DFT results

r2SCAN meta-GGA gives Al3Ag5 (#25) a width of the photon-energy range with hyperbolic dispersion of 0.00 eV and an average interband contribution to Im(ε) in the 800–2500 nm range of 46.

r2SCAN meta-GGA gives Pt3NiB2 (#12) a width of the photon-energy range with hyperbolic dispersion of 0.00 eV and an average interband contribution to Im(ε) in the 800–2500 nm range of 27.

r2SCAN meta-GGA predicts that AlZr5 (#8) has a width of the photon-energy range with hyperbolic dispersion of 0.00 eV and an average interband contribution to Im(ε) in the 800–2500 nm range of 55.

r2SCAN meta-GGA predicts that TaNb6Ru (I4/mmm) has a width of the photon-energy range with hyperbolic dispersion of 0.00 eV and an average interband contribution to Im(ε) in the 800–2500 nm range of 62.

r2SCAN meta-GGA predicts that Pd2Ca2Si (#43) has a width of the photon-energy range with hyperbolic dispersion of 0.00 eV and an average interband contribution to Im(ε) in the 800–2500 nm range of 38.

r2SCAN meta-GGA predicts that Au2PdCa5 (#55) has a width of the photon-energy range with hyperbolic dispersion of 0.00 eV and an average interband contribution to Im(ε) in the 800–2500 nm range of 35.

r2SCAN meta-GGA predicts that W3VTa2 (#123) has a width of the photon-energy range with hyperbolic dispersion of 0.00 eV and an average interband contribution to Im(ε) in the 800–2500 nm range of 22.

r2SCAN meta-GGA predicts that Ag6Ca2Ba (#191) has a width of the photon-energy range with hyperbolic dispersion of 0.00 eV and an average interband contribution to Im(ε) in the 800–2500 nm range of 23.

r2SCAN+rVV10 gives In2Bi (Immm) a width of the photon-energy range with hyperbolic dispersion of 0.00 eV and an average interband contribution to Im(ε) in the 800–2500 nm range of 36.

r2SCAN meta-GGA gives YbNi4As2 (P42/mnm) a width of the photon-energy range with hyperbolic dispersion of 0.00 eV and an average interband contribution to Im(ε) in the 800–2500 nm range of 40.

r2SCAN meta-GGA gives Zn11Zr3 (#71) a width of the photon-energy range with hyperbolic dispersion of 0.00 eV and an average interband contribution to Im(ε) in the 800–2500 nm range of 40.

r2SCAN meta-GGA predicts that Pd2CaBaAs2 (#164) has a width of the photon-energy range with hyperbolic dispersion of 0.72 eV and an average interband contribution to Im(ε) in the 800–2500 nm range of 10.

r2SCAN meta-GGA predicts that Pd5CaP (#123) has a width of the photon-energy range with hyperbolic dispersion of 0.00 eV and an average interband contribution to Im(ε) in the 800–2500 nm range of 24.

r2SCAN meta-GGA gives InNb5Ta4 (#123) a width of the photon-energy range with hyperbolic dispersion of 0.00 eV and an average interband contribution to Im(ε) in the 800–2500 nm range of 53.

r2SCAN meta-GGA predicts that Sn2Ga6In (#12) has a width of the photon-energy range with hyperbolic dispersion of 0.00 eV and an average interband contribution to Im(ε) in the 800–2500 nm range of 87.

r2SCAN meta-GGA predicts that ZnNi3La4 (#25) has a width of the photon-energy range with hyperbolic dispersion of 0.00 eV and an average interband contribution to Im(ε) in the 800–2500 nm range of 41.

r2SCAN meta-GGA gives TiVMoCo (P4mm) a width of the photon-energy range with hyperbolic dispersion of 0.00 eV and an average interband contribution to Im(ε) in the 800–2500 nm range of 52.

r2SCAN meta-GGA predicts that IrCaGe2Si (#107) has a width of the photon-energy range with hyperbolic dispersion of 0.00 eV and an average interband contribution to Im(ε) in the 800–2500 nm range of 38.

r2SCAN meta-GGA predicts that Ga2Ni8Sb (#12) has a width of the photon-energy range with hyperbolic dispersion of 0.00 eV and an average interband contribution to Im(ε) in the 800–2500 nm range of 38.

r2SCAN meta-GGA gives Al7Pd4Y3 (#12) a width of the photon-energy range with hyperbolic dispersion of 0.00 eV and an average interband contribution to Im(ε) in the 800–2500 nm range of 46.

r2SCAN meta-GGA gives Y8CN3S4 (R-3m) a width of the photon-energy range with hyperbolic dispersion of 0.00 eV and an average interband contribution to Im(ε) in the 800–2500 nm range of 2.0.

r2SCAN meta-GGA gives IrNi3 (#25) a width of the photon-energy range with hyperbolic dispersion of 0.00 eV and an average interband contribution to Im(ε) in the 800–2500 nm range of 60.

r2SCAN meta-GGA gives Zn11NiBa (#12) a width of the photon-energy range with hyperbolic dispersion of 0.00 eV and an average interband contribution to Im(ε) in the 800–2500 nm range of 53.

r2SCAN meta-GGA gives Ag4SF3 (#13) a width of the photon-energy range with hyperbolic dispersion of 0.39 eV and an average interband contribution to Im(ε) in the 800–2500 nm range of 7.6.